According to r²SCAN, BeZnSi2P4 [I-4, tetragonal] has an α_h of 0.175, a polaron binding energy for holes of 10 meV and a mean longitudinal optical phonon energy of 59 meV.
According to r2SCAN+rVV10 and r2SCAN, defect chalcopyrite CdAl2Te4 [I-4] has an α_h of 0.659, a polaron binding energy for holes of 17 meV, a h⁺ polaron eff. mass of 0.70 m_0 and a mean longitudinal optical phonon energy of 26 meV.
According to r²SCAN, K3NpO4(OH)2·2H2O [P21/c] has an α_h of 9.00 and a mean longitudinal optical phonon energy of 45 meV.
According to r²SCAN, SrMgSi2P4 [I-4, tetragonal] has an α_h of 0.795, a polaron binding energy for holes of 29 meV, a h⁺ polaron eff. mass of 0.85 m_0 and a mean longitudinal optical phonon energy of 35 meV.
At the r2SCAN+rVV10 and r2SCAN level, triclinic thallium antimony sulfide shows an α_h of 1.51, a polaron binding energy for holes of 32 meV, a h⁺ polaron eff. mass of 0.66 m_0 and a mean longitudinal optical phonon energy of 21 meV.
At the r2SCAN+rVV10 and r2SCAN level, BaCa5Te6 [C2/m, monoclinic] shows an α_h of 1.41, a polaron binding energy for holes of 35 meV, a h⁺ polaron eff. mass of 0.66 m_0 and a mean longitudinal optical phonon energy of 25 meV.